Calculated properties

Compound & Symmetry & Method & Computed band gap [eV] \\
\hline
hexagonal Li3P & P63/mmc & GW (G0W0 from PBE) & 1.46 \\